Computed values

According to HSE06+D3, InSeBr (P21/c) has a magnetic moment per formula unit of 0.00 μB.
According to r2SCAN+U, CrTiSiO5 (C2) has a net magnetic moment of 0.00 μB per formula unit.
At the r2SCAN+rVV10 level, SbICl2 (Pnma) shows a total spin moment per formula unit of 0.00 μB.
According to DFT-r2SCAN, NiCu5Be2 (P4/mmm) (remark: the magnetic order is undecided) has a magnetic moment per formula unit of 0.2 μB.
At the DFT-r2SCAN level, Li9Al4Sn5 (P-3m1) shows a total magnetic moment per formula unit of 0.00 μB.
According to r2SCAN+rVV10, Rb3Cu3As2 (I-43m) has a magnetic moment of 0.00 μB/formula unit.
According to DFT-r2SCAN, InTaN2 (P63/mmc) has a net magnetic moment of 0.00 μB per formula unit.
At the DFT-PBEsol level, titanium diphosphide (I4/mcm) shows a total magnetic moment of 0.00 μB/formula unit.
At the r2SCAN+U level, BaFeCr2O8 (P-1) shows a magnetic moment of 0.00 μB per formula unit.
At the DFT-r2SCAN level, vanadium monohydride (I-4m2) shows a total magnetic moment of 0.00 μB/formula unit.
At the DFT-PBE level, FeBe3 (P63/mmc) shows a magnetic moment of 0.00 μB/formula unit.
At the DFT-r2SCAN level, BaPtAl (P213) shows a net magnetic moment of 0.00 μB/formula unit.
According to PBE+U, Fe2Sb3O7 (Cmc21) has a net magnetic moment of 0.00 μB per formula unit.
According to r2SCAN+rVV10, InW3Te3 (P63/m) has a net magnetic moment of 0.00 μB/formula unit.
At the PBE+U level, LiCrVO3 (C2) shows a total magnetic moment per formula unit of 0.00 μB.
At the DFT-r2SCAN level, NaLuSi (F-43m) shows a magnetic moment of 0.00 μB per formula unit.